Computed values

SevenNet-0 (machine-learned potential) predicts that Al4Ca2Pd5Pt in Cmmm has a cell volume (24 atoms) of 433.9 Å³. WC predicts that AlBiO3 in P4mm has a cell volume V (Z = 1) of 58.46 Å³ and a volume per atom of 11.69 Å³. r2SCAN predicts that Hf2ZrTiN4 in C2/m has a cell volume V of 180.3 Å³, a number of formula units Z of 2 and a volume per atom of 11.27 Å³. PBEsol predicts that Cr4W in I4/m has a unit cell volume (Z = 2) of 121.7 Å³ and a volume per atom of 12.17 Å³. rev-vdW-DF2 gives TaMo2S3Se3 in Cm a cell volume V (Z = 2) of 351.0 Å³ and a volume per atom of 19.50 Å³. r2SCAN+D3(BJ)-ATM predicts that ScCu2AlO4 in P-3m1 has a cell volume V (Z = 1) of 89.75 Å³ and a volume per atom of 11.22 Å³. PET-OMAD-S (machine-learned potential) gives ordered Cd0.5Hg0.5Se0.5Te0.5 in R3m a volume of the conventional unit cell (hexagonal axes) of 377.5 Å³, a number of atoms in the cell of 12 and a volume per atom of 31.46 Å³. r2SCAN gives Zr3BN5 in C2/m a conventional cell volume of 425.5 Å³ and a number of atoms in the cell of 36. MACE-MPA-0+D3(BJ) (machine-learned potential) predicts that ordered ZnSnSb1.5P0.5 in P1 has a cell volume V (8 atoms) of 228.2 Å³ and a volume per atom of 28.53 Å³. BLYP predicts that B4Mn3 in Immm has a unit cell volume (14 atoms) of 115.6 Å³ and a volume per atom of 8.260 Å³. r2SCAN+rVV10 gives ZrSeS in P3m1 a volume of the conventional unit cell (Z = 1) of 72.69 Å³ and a volume per atom of 24.23 Å³. rigid-ion Morse (force field) gives low quartz (silicon(IV) oxide) a cell volume (Z = 3) of 114.1 Å³. r2SCAN+rVV10 predicts that Fr2NiSe2 in Immm has a conventional cell volume (10 atoms) of 315.6 Å³. PET-MAD-S 1.6+D3(BJ) (machine-learned potential) predicts that tetragonal cesium hydrogen fluoride has a cell volume (16 atoms) of 285.5 Å³. PBEsol predicts that InGa6P7 in I-4m2 has a volume of the conventional unit cell (28 atoms) of 581.9 Å³. r2SCAN+D3(BJ) gives AgBiSb2Te4 in Pmmm a unit cell volume of 238.4 Å³, a number of formula units Z of 1 and a volume per atom of 29.81 Å³.